Simulation summary

r2SCAN+rVV10 predicts that Au2TeSe (Cm) has a real permittivity ε′ at 633 nm of 2.7 and an imaginary dielectric function ε_2(633 nm) of 19.

r2SCAN+rVV10 gives Sr2Pt3AgBi4 (P-4m2) a real permittivity ε′ at 633 nm of -2.2 and an imaginary dielectric function ε_2(633 nm) of 11.

r2SCAN gives BaAg12 (I4/mmm) a real permittivity ε′ at 633 nm of -17 and an imaginary dielectric function ε_2(633 nm) of 7.7.

r2SCAN predicts that ZrPd6Sb (P4/mmm) has a real permittivity ε′ at 633 nm of 8.4 and an imaginary dielectric function ε_2(633 nm) of 27.

r2SCAN gives Ni2RhPd (I4/mmm) a real permittivity ε′ at 633 nm of -20 and an imaginary dielectric function ε_2(633 nm) of 26.

r2SCAN predicts that Ni3Cu (Pmm2) has a real permittivity ε′ at 633 nm of -15 and an imaginary dielectric function ε_2(633 nm) of 20.

r2SCAN+rVV10 predicts that CaGeBi (Cmcm) has a real permittivity ε′ at 633 nm of -5.0 and an imaginary dielectric function ε_2(633 nm) of 14.

r2SCAN predicts that AgZn8Ga5 (I-4) has a real permittivity ε′ at 633 nm of -30 and an imaginary dielectric function ε_2(633 nm) of 36.